Calculations on CoLaTeO6 (P-31c) with PBE yield a unit cell volume of 238.7 Å³, a number of formula units Z of 2 and a volume per atom of 13.26 Å³.

Calculations on ScAg2Zn (Cmcm) with PET-OMat-S (machine-learned potential) yield a cell volume (16 atoms) of 292.1 Å³.

Calculations on GeSi3 (C2221) with r2SCAN yield a conventional cell volume of 664.0 Å³, a number of formula units Z of 8 and a volume per atom of 20.75 Å³.

Calculations on KLi2As (R-3m) with PBEsol yield a unit cell volume (hexagonal axes, Z = 3) of 278.7 Å³.

With PET-OMat-S (machine-learned potential), we obtain for KNa2CdH5 (Immm) a cell volume (Z = 2) of 270.0 Å³.

With r2SCAN, we obtain for NbZr5B4C (C2/m) a volume of the unit cell (Z = 2) of 330.2 Å³.

With MS0, we obtain for VNO (I41md) a volume of the conventional unit cell (12 atoms) of 130.7 Å³ and a volume per atom of 10.89 Å³.

Calculations on Zr2Ir (I4/mcm) with PET-OMat-S (machine-learned potential) yield a cell volume of 245.8 Å³ and a number of atoms in the cell of 12.

Calculations on Sr2CaPbTe4 (strontium calcium lead telluride) (P2/m) with PBEsol yield a unit-cell volume (8 atoms) of 274.6 Å³ and a volume per atom of 34.32 Å³.

With PBEsol, we obtain for Ga5As2Sb3 (I-4m2) a cell volume of 522.3 Å³ and a number of atoms in the cell of 20.

Calculations on Ti2Na2As2O (I4/mmm) with r2SCANh yield a unit cell volume of 250.9 Å³ and a number of atoms in the cell of 14.

With PBE+D3(BJ), we obtain for TaSSe (C2) a cell volume (24 atoms) of 489.1 Å³.